Simulation summary

formula	space group	method	remark	result
C₁₆H₈Cl₂Cu₂N₄O₂	P-1	r2SCAN+rVV10	-	unit cell volume 348.5 Å³; number of atoms in the cell 34
FeBaH₈	I-4m2	DFT-r2SCAN	-	unit cell volume (Z = 2) 185.6 Å³
alpha-Sn	Fd-3m	DFT-PBEsol	-	unit cell volume (8 atoms) 278.5 Å³; volume per atom 34.82 Å³
Ti2CF2	R-3m	r2SCAN+rVV10	-	unit-cell volume (hexagonal axes) 168.0 Å³; number of atoms in the cell 15
Ag5CuSn2	P21/m	DFT-PBEsol	-	unit cell volume 279.6 Å³; number of formula units Z 2
L21 AlRu₂Ti	-	r2SCAN+rVV10	-	unit cell volume 221.0 Å³; number of atoms in the cell 16
BiSbSe₃	Pnma	r2SCAN+D4	-	unit cell volume 565.3 Å³; number of formula units Z 4
AlCuTa	Imma	EAM (force field)	doubtful: it relaxed to a cell whose proportions differ from the given one's by over 8%	unit cell volume (Z = 4) 182.6 Å³
FeRbS₂	C2/c	r2SCAN+rVV10	-	unit cell volume 416.8 Å³; number of formula units Z 4
cubic double perovskite WMgBa₂O₆	-	DFT-PBEsol	-	unit cell volume (40 atoms) 525.6 Å³
ordered Mg₀.₂₅Cd₀.₇₅Se	R3m	DFT-r2SCAN	-	volume of the unit cell (hexagonal axes, 24 atoms) 676.8 Å³; volume per atom 28.20 Å³
orthorhombic SnPd	-	AM05	-	unit cell volume (Z = 4) 152.9 Å³